DFT results

AlP [P4_2/mnm, No. 136]
functional: DFT-r2SCAN
conventional cell volume (Z = 4): 172.0 Å³

YBiO2I2 [P4mm]
functional: optB88-vdW
conventional cell volume (Z = 1): 148.5 Å³

CaSi2CN2 [P21]
functional: DFT-r2SCAN
conventional cell volume (12 atoms): 137.9 Å³

CrNpO6 [P4_2/m, No. 84]
functional: DFT-PBEsol
conventional cell volume: 320.2 Å³
number of atoms in the cell: 16